Computed values

According to AM05, ZrWN2 in P4/mmm has a volume of the conventional unit cell of 42.94 Å³ and a number of formula units Z of 1.